Within r2SCAN meta-GGA, Ga4Hf2N10NaSc3 in R3m is found to have a net magnetic moment of 0.00 μB/formula unit.

orthorhombic Sc<sub>3</sub>CoGeSi in No. 62 was studied in DFT (PBE), where its net magnetic moment equals 0.00 μB/formula unit.

Within r2SCAN+rVV10, Li2CN2 in Pnnm is found to have a net magnetic moment of 0.00 μB/formula unit.

Within r2SCAN+rVV10, monoclinic LiPb<sub>2</sub>InSe<sub>4</sub> in No. 10 is found to have a net magnetic moment of 0.00 μB/formula unit.

Within DFT (PBEsol), CaNbO3 in Pnma is found to have a net magnetic moment of 0.00 μB/formula unit.

Within HSE06 hybrid DFT, In4AlAs5 in I-4m2 is found to have a net magnetic moment of 0.00 μB/formula unit.

Within DFT (PBEsol), triclinic Na<sub>8</sub>(O<sub>2</sub>)(PO<sub>4</sub>)<sub>2</sub> in No. 2 is found to have a net magnetic moment of 0.00 μB/formula unit.

Within r2SCAN+U, monoclinic Cu<sub>2</sub>NiSiO<sub>5</sub> in No. 12 is found to have a net magnetic moment of 0.00 μB/formula unit.

trigonal Ag<sub>3</sub>Zn<sub>8</sub>AuSc<sub>4</sub>O<sub>16</sub> in No. 164 was studied in r2SCAN meta-GGA, where its net magnetic moment equals 0.00 μB/formula unit.

orthorhombic MnAlF<sub>5</sub> in No. 63 was studied in PBE+U, where its net magnetic moment equals 0.00 μB/formula unit.

Within HSE03, rhombohedral Fe<sub>2</sub>Co<sub>2</sub>Ga in No. 166 is found to have a net magnetic moment of 9.11 μB/formula unit.

Within DFT-LDA, rhombohedral VPbO<sub>2</sub> in No. 166 (remark: another spin order may be lower) is found to have a net magnetic moment of 1.76 μB/formula unit.

Within r2SCAN meta-GGA, cubic HfRuPo in No. 216 is found to have a net magnetic moment of 0.00 μB/formula unit.

Within DFT (PBEsol), Y4ZrSi3 in P-31m is found to have a net magnetic moment of 0.00 μB/formula unit.

trigonal ScZrHgB<sub>3</sub> in No. 164 was studied in r2SCAN meta-GGA, where its net magnetic moment equals 0.00 μB/formula unit.

Within r2SCAN meta-GGA, RhGaAs in F-43m is found to have a net magnetic moment of 0.00 μB/formula unit.

Within r2SCAN+rVV10, trigonal NaTa<sub>2</sub>S<sub>4</sub> in No. 164 is found to have a net magnetic moment of 0.00 μB/formula unit.

tetragonal IrNi<sub>2</sub> in No. 140 was studied in DFT-LDA (remark: another spin order may be lower), where its net magnetic moment equals 0.8 μB/formula unit.

Within r2SCAN meta-GGA, L12 Ni<sub>3</sub>Pt in No. 221 is found to have a net magnetic moment of 2.71 μB/formula unit.

orthorhombic AuSiNS in No. 29 was studied in r2SCAN+rVV10, where its net magnetic moment equals 0.00 μB/formula unit.

Within r2SCAN meta-GGA, tetragonal Sc<sub>2</sub>Os in No. 139 is found to have a net magnetic moment of 0.00 μB/formula unit.

V5MnFe4 in P4/mmm was studied in DFT (PBEsol) (remark: another spin order may be lower), where its net magnetic moment equals 2.86 μB/formula unit.

Within r2SCAN meta-GGA, antiperovskite Nd3InN in Pm-3m (remark: 4f moments left out) is found to have a net magnetic moment of 0.00 μB/formula unit.

orthorhombic ThFe<sub>2</sub>B<sub>2</sub> in No. 70 was studied in r2SCAN meta-GGA, where its net magnetic moment equals 0.00 μB/formula unit.